We ran r²SCAN+rVV10 on Ca2ZnSbP (P2_1/m) and found that its per-atom electron population of the occupied Zn(3d) states is 10, its DOS-weighted average of E − E_VBM over occupied Zn 3d states is -7.61 eV, its per-atom electron population of the occupied Sb(5s) states is 1.8, its DOS-weighted average of E − E_VBM over occupied Sb 5s states is -9.36 eV, its per-atom electron population of the occupied Sb(5p) states is 4.8 and its DOS-weighted average of E − E_VBM over occupied Sb 5p states is -2.30 eV.
We ran DFT-LDA on ZnNbF6 (P312) (remark: doubtful: a missing or small moment may come from starting with too little spin, or none) and found that its lowest zone-centre optic mode frequency (negative when imaginary) is 103.7 1/cm.
When CeNiMg3Al (Cmcm) is calculated with MS1, the net spin moment is 0.20 μ_B/atom.
When RuIrZnSn (F-43m) is calculated with r2SCAN meta-GGA, the volume per atom is 15.0 Å3/atom.
When a neutral nitrogen-site vacancy (site 1 of 3) in InAl2N3 (Cc) (36 atoms per supercell) is calculated with HSE06 hybrid DFT, the calculated largest spacing between adjacent energy levels near the Fermi level is 2.888 eV and the calculated gap between the highest occupied and lowest unoccupied levels is 0.000 eV.
We ran r²SCAN+U+rVV10 on MnNpI6 (P-31m) and found that its per-atom electron population of the occupied Mn(3d) states is 5.3, its DOS-weighted average of E − E_VBM over occupied Mn 3d states is -3.90 eV, its per-atom electron population of the occupied Np(6d) states is 2.4, its per-atom electron population of the occupied Np(5f) states is 4.0, its DOS-weighted average of E − E_VBM over occupied Np 5f states is -0.92 eV and its per-atom electron population of the occupied I(5p) states is 5.2.
We ran r²SCAN+rVV10 on amorphous Ge17Ag10Se45S28 (remark: a learned potential made the glass) and found that its material density is 4.21 g/cm^3.
We ran r2SCAN meta-GGA on C15 Laves phase BaPt2 and found that its T_c assuming an effective Coulomb repulsion μ* of 0.10 is 0.13 K and its T_c assuming an effective Coulomb repulsion μ* of 0.16 is 0.00 K.
We ran r2SCAN meta-GGA on BaRu2Si2 (I4/mmm) and found that its optical absorption per unit volume of a small spherical particle in water between 400 and 700 nm is 16 μm²/μm³ and its optical absorption per unit volume of a small spherical particle in water between 700 and 1350 nm is 8.6 μm²/μm³.
When Fe4B3 (C2/c) is calculated with r2SCAN meta-GGA, the NN B–B separation is 1.80 Å and the Fe–B nearest-neighbor distance is 2.04 Å.
We ran r2SCAN meta-GGA on Tl3PO4 (P63) and found that its Pugh's ratio B/G is 1.28, its longitudinal elastic wave velocity (v_l) is 1.98 km s⁻¹, its sound velocity v_T (shear mode) is 1.22 km s⁻¹, its mean sound velocity v_m is 1.35 km s⁻¹, its Θ_D is 148 K and its κ_L,min is 0.33 W/(m·K).
When Sr2AuAs (R3m) is calculated with MACE-MPA-0 (machine-learned potential), the lowest zone-centre optic mode frequency (negative when imaginary) is 47.35 1/cm.